DFT results

Gd2S3-type Sc2O3 by r2SCAN -> mean on-site force constant Φ_ii of Sc 247 N/m, mean on-site force constant Φ_ii of O 192 N/m
Hf3Zr7Ga3Sb3 (space group No. 189) by r2SCAN -> electronic density of states N(E_F) with SO coupling 0.48 per eV per atom
BiAlO3/CaTi0.75Hf0.25O3 heterojunction (substrate: BiAlO3(001)) by a dielectric-dependent hybrid + spin-orbit coupling -> valence-band edge of BiAlO3 above that of CaTi0.75Hf0.25O3 1.041 eV, calculated bandgap of BiAlO3 2.973 eV, calculated bandgap of CaTi0.75Hf0.25O3 4.099 eV
ScInF6 (space group No. 148), conduction-band electrons by HSE06 + spin-orbit coupling -> maximum power factor divided by relaxation time at 300 K 3.4 ×10¹⁰ W/(m K² s), maximum power factor divided by relaxation time at 600 K 13 ×10¹⁰ W/(m K² s), maximum power factor divided by relaxation time at 900 K 25 ×10¹⁰ W/(m K² s)
Co4CuAl3 (space group No. 99) by AM05 (remark: doubtful: it includes the strain energy of another functional's geometry) -> E_f -0.18 eV atom⁻¹
Cs4TlCa3Br12 (space group No. 229) by r²SCAN+rVV10 -> calculated bandgap 0.21 eV
H4PbNCl3 (space group R3) by MS0 -> mean atomic volume 19.5 Å³ per atom
β-VO(SO4) (space group No. 62), for T = 600 K by r²SCAN+U -> cubic anharmonicity of the forces at classical thermal amplitudes as a percentage of the harmonic term 19
La2CuSi3 (space group No. 69) by r2SCAN -> average QTAIM charge of La 1.45 e, average QTAIM charge of Cu -0.61 e, average QTAIM charge of Si -0.76 e
GeRuSe (space group No. 31) by r2SCAN -> elastic tensor component C44 125 GPa, elastic tensor component C55 65.9 GPa, elastic tensor component C66 112 GPa
Pt4Si (space group No. 87) by r2SCAN -> optical reflectivity R at 450 nm 48 %, optical reflectivity R at 550 nm 57 %, optical reflectivity R at 633 nm 62 %, optical reflectivity R at 650 nm 63 %
CuAuO2 (space group No. 12) by r2SCAN -> interband part of Im ε(ω) at a photon energy of 3 eV 4.3, interband part of Im ε(ω) at a photon energy of 5 eV 7.0